Computed values

- tetragonal C4 Nb1 Ti4 (I4/m): r²SCAN mean Bader basin volume (Ti) 8.9 Å³, mean Bader basin volume (Nb) 16.3 Å³, mean Bader basin volume (C) 12.9 Å³
- triclinic C₁₁H₈Cl₂CuN₂O (P-1): r2SCAN+rVV10 mean Bader basin volume (N) 12.1 Å³, mean Bader basin volume (H) 5.9 Å³, mean Bader basin volume (Cu) 10.7 Å³, mean Bader basin volume (C) 10.0 Å³, mean Bader basin volume (O) 18.6 Å³, mean Bader basin volume (Cl) 29.0 Å³
- tetragonal Al1 Ga2 Nb1 (I4/mmm): r²SCAN mean Bader basin volume (Nb) 17.9 Å³, mean Bader basin volume (Ga) 16.4 Å³, mean Bader basin volume (Al) 11.5 Å³
- monoclinic Ga9 Pd3 Sr2 (C2/c): r²SCAN mean Bader basin volume (Sr) 17.4 Å³, mean Bader basin volume (Pd) 20.6 Å³, mean Bader basin volume (Ga) 17.4 Å³
- trigonal Bi3 La1 Y2 (P-3m1): r2SCAN+rVV10 mean Bader basin volume (La) 24.6 Å³, mean Bader basin volume (Y) 17.7 Å³, mean Bader basin volume (Bi) 45.6 Å³
- hexagonal Ca1 Ga1 Si1 (P-6m2): r²SCAN mean Bader basin volume (Ca) 14.5 Å³, mean Bader basin volume (Ga) 23.3 Å³, mean Bader basin volume (Si) 26.4 Å³
- double perovskite LiLa₂MoO₆: r2SCAN+U mean Bader basin volume (Li) 3.0 Å³, mean Bader basin volume (La) 17.8 Å³, mean Bader basin volume (Mo) 9.0 Å³, mean Bader basin volume (O) 13.1 Å³
- HoAg2In (Fm-3m): r²SCAN mean Bader basin volume (Ho) 16.3 Å³, mean Bader basin volume (Ag) 22.1 Å³, mean Bader basin volume (In) 22.1 Å³
- hexagonal P4 Ru6 Y1 (P-6m2): r²SCAN mean Bader basin volume (Y) 13.4 Å³, mean Bader basin volume (Ru) 14.4 Å³, mean Bader basin volume (P) 13.3 Å³
- triclinic Al1 Ga3 Zn1 (P-1): r²SCAN mean Bader basin volume (Zn) 16.1 Å³, mean Bader basin volume (Ga) 19.0 Å³, mean Bader basin volume (Al) 12.9 Å³
- tetragonal As1 O1 Sb1 Sr4 (I4mm): r2SCAN+rVV10 mean Bader basin volume (Sr) 20.3 Å³, mean Bader basin volume (Sb) 56.6 Å³, mean Bader basin volume (As) 47.9 Å³, mean Bader basin volume (O) 16.7 Å³
- Ag2ZnAl3 (P4/mmm): r²SCAN mean Bader basin volume (Ag) 19.6 Å³, mean Bader basin volume (Zn) 16.7 Å³, mean Bader basin volume (Al) 13.7 Å³